Simulation summary

We ran r2SCAN meta-GGA on Ce$_{3}$O$_{3}$S$_{2}$ (Pnma, no. 62) and found that its electrons per atom (filled shells, S 3p) is 4.6 and its band centre from the Fermi level (filled shells, S 3p) is -2.88 eV.
When the Te 3d level in Bi$_{2}$TeO$_{6}$ (Cmce, no. 64) (reference: NiTe2, in space group 164) is calculated with r2SCAN meta-GGA, the binding energy from the valence band top is 575.36 eV, the binding energy shift is 2.74 eV, the initial state part of the shift is 1.19 eV and the screening part of the shift is 1.56 eV.
We ran r2SCAN meta-GGA on La2ZrS5 (Pnma) and found that its field gradient Vzz (La) is 6.96 ×10²¹ V/m², its field gradient's asymmetry (La) is 0.31, its quadrupole coupling size (La) is 34.7 MHz, its highest NQR line (La) is 7.36 MHz, its field gradient Vzz (Zr) is 5.67 ×10²¹ V/m² and its field gradient's asymmetry (Zr) is 0.75.
When Cs3WF8 (I-42m) is calculated with r²SCAN+U shifted to the HSE06 gap, the refractive index at 589 nm (across c) is 1.60 and the refractive index at 589 nm (along c) is 1.62.
We ran r²SCAN+rVV10 on ordered CdTe$_{0.5}$S$_{0.5}$ (I-42d, no. 122) and found that its nearest neighbours (Cd–S) is 2.55 Å and its nearest neighbours (Cd–Te) is 2.81 Å.
We ran r²SCAN+U on MgCoMn3O8 (C2/m) and found that its quadrupole coupling size (Co) is 142 MHz and its highest NQR line (Co) is 30.5 MHz.
We ran r2SCAN meta-GGA on the strontium nickel rhodium oxide Sr$_{2}$NiRh$_{3}$O$_{8}$ (R-3m, no. 166) and found that its net moment is 0.00 μB/atom.
When BaCaMg (I4mm) is calculated with PBEsol+SOC (remark: doubtful: it includes the strain energy of another functional's geometry), the energy of formation is -0.03 eV/atom.
When P3121 Se(10-10) on Pnnm FeAs2(010) is calculated with r²SCAN+rVV10 with HSE06 band edges, the valence offset (film less substrate) is 0.150 eV and the conduction offset (film less substrate) is 0.401 eV.
We ran DFT (PBEsol) on W$_{3}$SiGe$_{5}$ (C2, no. 5) and found that its energy of formation is 0.00 eV/atom.
We ran r²SCANh on NdCu2O4 (C2/c, #15) (remark: 4f moments left out) and found that its net moment is 0.00 μB/atom.
When Zn(NH$_{3}$)CO$_{3}$ (Pna2$_{1}$, no. 33) is calculated with r²SCAN and r²SCAN+rVV10, the largest Pockels coefficient is 2.55 pm/V, the largest n3r is 9.36 pm/V and the largest n3r over the permittivity along the field is 1.88 pm/V.
When La2FeIr3As4 (P-4m2) is calculated with r2SCAN meta-GGA, the largest spin moment within a sphere is 2.84 μB.
When the yttrium aluminum oxide Y$_{3}$AlO$_{6}$ (Cmc2$_{1}$, no. 36) is calculated with r2SCAN meta-GGA, the lattice thermal conductivity in its best direction at 300 K by the Boltzmann equation in r2SCAN is 6.57 W/(m K).
When the (010) surface of calcium scandium molybdenum oxide Ca$_{2}$ScMoO$_{6}$ (P2$_{1}$/c, no. 14) (terminated by O over O and Ca) is calculated with r²SCAN+U, the outer atoms move out from slab middle (O) is -0.26 Å.
We ran HSE06 hybrid DFT on Hg$_{3}$Sb$_{2}$Br$_{2}$ (P-1, no. 2) and found that its computed band gap is 0.41 eV.